Computed values

PBE+D3 gives BaBi₄O₁₂Sr (space group P2/m) a volume of the conventional unit cell of 317.5 Å³ and a number of atoms in the cell of 18. DFT-r2SCAN gives LaGaOTe2 (space group Pca21) a unit cell volume of 512.4 Å³ and a number of atoms in the cell of 20. DFT-PBEsol gives CaGePt (space group Pnma) a unit cell volume (12 atoms) of 230.5 Å³. DFT-r2SCAN predicts that N₇Sc₇Ta₂ (space group I4/mmm) has a unit cell volume of 397.8 Å³ and a number of atoms in the cell of 32. DFT-PBEsol predicts that Ag₂GeS₃ (space group Cc) has a unit cell volume of 515.4 Å³, a number of atoms in the cell of 24 and a volume per atom of 21.47 Å³. DFT-r2SCAN predicts that Gd₃OZn (space group R3̄m) has a unit cell volume (hexagonal axes, Z = 3) of 325.5 Å³. SevenNet-l3i5 (machine-learned potential) predicts that NiRu₃W₄ (space group Fmmm) has a unit cell volume of 468.7 Å³ and a number of formula units Z of 4. PET-OMAD-S (machine-learned potential) predicts that indium(I) iodide (space group Cmcm) has a conventional cell volume (Z = 4) of 275.9 Å³.